Calculated properties

C12H12N4O3 in P-1 was studied in r²SCAN+rVV10, where its energy above the convex hull equals 246 meV atom⁻¹, its E_coh per atom equals 4.97 eV/atom and its mass per unit volume equals 1.58 g/cc.